Simulation summary

At the r2SCAN meta-GGA level, CaRh₂As₂ [#129] shows a reflectivity (450 nm) of 42 %, a reflectivity (550 nm) of 49 %, a reflectivity (633 nm) of 56 % and a reflectivity (650 nm) of 58 %. At the r2SCAN meta-GGA level, YPd₂Ga₂ [#139] shows a lightness in the CIE L*a*b* color space of 84, an a* of -1, a color parameter b* of 21 and a C* of 21.